First-principles data

| Crystal | Symmetry | Method | Result |
|---|---|---|---|
| diamond cubic Sn | - | PBEsol | volume of the conventional unit cell 277.5 Å³; number of atoms in the cell 8; volume per atom 34.69 Å³ |
| Lu3NiPd2Pb3 | P-6 | PBEsol | volume of the conventional unit cell 186.6 Å³; number of atoms in the cell 9; volume per atom 20.73 Å³ |
| La2CoAlO6 | R-3 | PBEsol | volume of the conventional unit cell (hexagonal axes) 322.0 Å³; number of formula units Z 3 |
| AuCuSn₂ | Pmma | PBE | volume of the conventional unit cell 173.5 Å³; number of atoms in the cell 8 |
| Ta₅W | C2/m | r2SCAN+rVV10 | volume of the conventional unit cell (Z = 2) 209.9 Å³; volume per atom 17.49 Å³ |
| In₄Pd₆SnPb | C2/m | PBEsol | volume of the conventional unit cell 426.6 Å³; number of atoms in the cell 24 |
| Ti₆PdGe | Pm3̄ | r²SCAN | volume of the conventional unit cell (Z = 1) 127.8 Å³; volume per atom 15.98 Å³ |
| Zr₃AgN | Cmcm | r²SCAN | volume of the conventional unit cell 354.2 Å³; number of formula units Z 4 |